Calculated properties

We ran MACE-MPA-0 (machine-learned potential) on GdNiSn4Ge2 (R-3m) and found that its V/N is 24 Å3/atom.
When hafnium monosulfide (HfS) (P6_3/mmc) is calculated with r2SCAN meta-GGA, the V/N is 17 Å3/atom.
When LaVSi (P4/nmm) is calculated with r2SCAN meta-GGA, the V/N is 22 Å3/atom.
When DyIrIn (P-62m) is calculated with r2SCAN meta-GGA, the V/N is 21 Å3/atom.